Computed values

| formula | space group | system | method | result |
|---|---|---|---|---|
| Ta4Nb5Pt2 | #12 | - | DFT-r2SCAN | nearest neighbours (Nb–Nb) 2.78 Å; nearest neighbours (Nb–Pt) 2.78 Å; nearest neighbours (Ta–Nb) 2.79 Å; nearest neighbours (Ta–Pt) 2.86 Å |
| Ru2FeSi | #166 | - | DFT-r2SCAN | density 9.36 g/cm³; energy above competing phases 45 meV/atom; cohesive energy 5.89 eV/atom; states at Fermi level 0.25 per eV per atom |
| Ni7Cu2 | #189 | - | PBEsol+SOC | density of states within about 0.2 eV of the Fermi level 1.671 states/eV per atom; largest spin moment on one atom 0.649 μB; largest orbital moment on one atom, in size 0.056 μB |
| Hg2TeSe | #115 | - | r²SCAN+rVV10 | electrons per atom (filled shells, Hg 5d) 10; band centre from the Fermi level (filled shells, Hg 5d) -6.92 eV; electrons per atom (filled shells, Te 5s) 1.9; band centre from the Fermi level (filled shells, Te 5s) -11.29 eV; electrons per atom (filled shells, Te 5p) 4.8; band centre from the Fermi level (filled shells, Te 5p) -2.40 eV |
| C13H22O3 | #4 | - | r²SCAN+rVV10 | calculated least direct gap 5.10 eV |
| LaTi2O5 | Pmmn | - | DFT-HSE06 | calculated band gap 0.56 eV |
| Rb2NbBr2Cl4 | #139 | - | DFT-HSE06 | calculated band gap 1.23 eV |
| Tl2HgSbS4 | C2 | - | r²SCAN+rVV10 | energy of formation -0.28 eV per atom |
| CePt4B | #191 | - | DFT-r2SCAN | net moment 0.16 μB per atom |
| Mn2Co3Al | Cmmm | - | DFT-r2SCAN | largest atomic moment 3.20 μB; magnetisation 1.69 T; size of the spin polarisation at Fermi level 19 %; lead of parallel spins over the best other order 36 meV per magnetic atom |
| Y10IrAl3(10-10) | #194 | terminated by 2 Y over Y and, on the other side, terminated by Y over 2 Al | DFT-r2SCAN | mean surface energy 1.14 J/m²; mean tensile surface stress averaged over directions 1.4 N/m |
| YAuZn11 | C2/m | - | DFT-r2SCAN | elastic constant (C44) 75.1 GPa; elastic constant (C55) 56.4 GPa; elastic constant (C66) 51.8 GPa; elastic constant (C15) 1.7 GPa; elastic constant (C25) 3.9 GPa; elastic constant (C35) 0.1 GPa |